Simulation summary

| Compound | Symmetry | Theory | Remark | Result |
|---|---|---|---|---|
| Co3Pt2Al3 | R-3m | MACE-MPA-0 (machine-learned potential) | - | unit cell volume (hexagonal axes, 24 atoms) 320.5 Å³; volume per atom 13.35 Å³ |
| Sr5Cr2N7 | P-1 | r2SCAN meta-GGA | - | cell volume (28 atoms) 454.4 Å³; volume per atom 16.23 Å³ |
| YBi(AsO4)2 | I-4m2 | HSE06 hybrid DFT | - | unit cell volume 327.8 Å³; number of atoms in the cell 24; volume per atom 13.66 Å³ |
| Sc2Ir2B | Amm2 | r2SCAN meta-GGA | - | cell volume 289.8 Å³; number of formula units Z 4 |
| Li2PdSb | F-43m | HSE06 hybrid DFT | - | cell volume V (16 atoms) 253.0 Å³ |
| Ca2MgMoO6 | P21/c | r2SCAN+U | - | unit cell volume (20 atoms) 230.0 Å³ |
| Nb5Ge3 | I4/mcm | HSEsol | - | unit cell volume 516.8 Å³; number of atoms in the cell 32 |
| Al2SiTe | P-4m2 | r2SCAN+rVV10 | - | volume of the conventional unit cell 104.8 Å³; number of formula units Z 1 |
| ZrSnO3 | R-3c | r2SCAN meta-GGA | - | unit cell volume (hexagonal axes, 30 atoms) 416.1 Å³ |
| Ni3UO6 | P-1 | r2SCAN+rVV10 | - | unit cell volume (Z = 2) 224.4 Å³ |
| Ba7Cu24ScO32 | Cm | r2SCAN+U | - | conventional cell volume 1856 Å³; number of atoms in the cell 128 |
| SnC | P-4m2 | r2SCAN meta-GGA | - | unit cell volume (8 atoms) 143.0 Å³ |
| Mg4ScAg | P4/mmm | HSE06 hybrid DFT | - | unit cell volume 128.4 Å³; number of atoms in the cell 6 |
| ordered CdSe0.5Te0.5 | R-3m | DFT (PBE) | - | cell volume (hexagonal axes) 315.0 Å³; number of atoms in the cell 12; volume per atom 26.25 Å³ |
| VPtGa2 | P4/mmm | r2SCAN meta-GGA | - | cell volume 57.32 Å³; number of formula units Z 1 |
| SrCaHgGe | I-4m2 | r2SCAN meta-GGA | - | conventional cell volume 220.0 Å³; number of formula units Z 2 |
| SnMoO5 | Pmn21 | DFT (PBEsol) | - | cell volume V 196.2 Å³; number of formula units Z 2 |
| monoclinic Cr3Te4 | - | r2SCAN meta-GGA | - | unit cell volume (14 atoms) 350.8 Å³; volume per atom 25.06 Å³ |
| TiIrO4 | I-4m2 | SevenNet-0 (machine-learned potential) | - | unit cell volume (12 atoms) 146.9 Å³ |
| Li6TeO6 | R-3 | B1WC | - | unit cell volume (hexagonal axes) 369.1 Å³; number of formula units Z 3 |
| Sr3Fe2PbO9 | P-3m1 | r2SCAN meta-GGA | - | cell volume V (15 atoms) 187.7 Å³ |
| ZnHg2SSe2 | P3m1 | DFT (PBEsol) | - | cell volume (6 atoms) 123.3 Å³ |
| FrAg3S2 | C2/m | PET-MAD-S 1.6 (machine-learned potential) | doubtful: it relaxed to a cell whose proportions differ from the given one's by over 8% | unit cell volume (12 atoms) 385.2 Å³; volume per atom 32.10 Å³ |
| IrSi3 | P63mc | optB88-vdW | - | cell volume V 129.0 Å³; number of formula units Z 2 |
| CuSi2 | C2/m | r2SCAN meta-GGA | - | unit cell volume (96 atoms) 1591 Å³; volume per atom 16.57 Å³ |
| InBAl2N4 | Cm | DFT (PBEsol) | - | cell volume (16 atoms) 165.1 Å³ |
| B2 RhAl | - | r2SCAN meta-GGA | - | conventional cell volume (Z = 1) 26.41 Å³; volume per atom 13.20 Å³ |
| Cu4Si | I4/m | r2SCAN meta-GGA | - | cell volume V 115.6 Å³; number of formula units Z 2 |
| Zr2VSe6 | R-3 | r2SCAN+D3(BJ) | - | conventional cell volume (hexagonal axes) 636.3 Å³; number of formula units Z 3; volume per atom 23.57 Å³ |
| ordered Ti2Mo0.5W0.5Ni | P4/mmm | r2SCAN meta-GGA | - | volume of the conventional unit cell 117.1 Å³; number of atoms in the cell 8 |
| YbCuPb | P63/mmc | r2SCAN meta-GGA | - | unit cell volume 135.1 Å³; number of atoms in the cell 6 |
| Sc3IrRhGe | I4/mmm | PET-MAD-S 1.6 (machine-learned potential) | doubtful: it relaxed to a cell whose proportions differ from the given one's by over 8% | volume of the conventional unit cell (Z = 4) 416.6 Å³ |